Calculated properties

Formula, Space group, System, Theory, Result
V2SnSb, Pmma, 2 + 2 superlattice, PBEsol+DMFT, γel 10.324 mJ/(mol K²)
Cr₂CP₂, R3̄m, -, PBEsol+DMFT, γel 14.910 mJ/(mol K²)
Sr₃SSe₂, Immm, -, PET-OMAD-S (machine-learned potential), softest optical mode frequency at q = 0 (negative if unstable) 88.14 cm^-1; mean linear thermal expansivity at 300 K 13.71 10⁻⁶/K; overall Grueneisen parameter (T = 300 K) 1.421; Cp(300 K) 147.12 J/(mol K); entropy at 298.15 K 234.96 J/(mol K)
Mg₃Ir₃Ga₂, Immm, -, r2SCAN, cohesive energy Ec 4.44 eV per atom; electronic DOS g(EF) 0.31 per eV per atom; band-structure Sommerfeld coefficient γ_band 5.76 mJ/(mol K²); crystallographic density Dx 10.9 g/cm^3; E_form (SOC) -0.401 eV per atom